compound & space group & system & functional & remark & binding energy of one added S atom [eV] \\
\hline
V4C & I41/amd & interstitial S & r2SCAN & with one C atom pushed out of its site, with the framework broken & 0.51 \\